First-principles data

* tetragonal Ni2ZnO4 [I4_1/amd], temperature: 300: Boltzmann equation in the hybrid HSE06 mean frequency-normalised phonon linewidth at 300 K from HSE06 Boltzmann transport 1.03 %, proportion of lattice thermal conductivity due to interband phonon tunnelling at 300 K (Boltzmann transport, HSE06) 1.88 %